{"compound": "MgNiPdSn", "space_group": "F-43m, No. 216", "method": "r²SCAN", "distance to the convex hull [meV atom⁻¹]": 57, "cohesive energy of the solid [eV per atom]": 3.85, "electronic density of states at the Fermi level N(E_F) [per eV per atom]": 0.42, "band value of the electronic specific heat coefficient [mJ/(mol K²)]": 3.92, "density [g/cm³]": 8.21, "heat of formation with spin-orbit effects included [eV per atom]": -0.414}
{"compound": "chalcopyrite ZnSiAs2", "space_group": "I-42d, No. 122", "method": "harmonic phonons in HSE06 (as a correction to r²SCAN's)", "lattice vibrational entropy at 298 K from HSE06 harmonic phonons [J/(mol K)]": 117.6, "heat capacity at 298 K in the harmonic approximation (HSE06) [J/(mol K)]": 89.2, "upper-to-lower edge frequency ratio of the lowest phonon band gap (HSE06, 1 if no gap)": 1.54, "highest zone-centre mode wavenumber from HSE06 neglecting LO/TO splitting [cm-1]": 405, "wavenumber of the largest imaginary mode at the HSE06 level (written as negative, 0 if absent) [cm-1]": 0, "lowest ω_opt(Γ) from HSE06 (< 0 if imaginary) [cm-1]": 79, "experiment": "standard entropy 133.9 J/(mol K)"}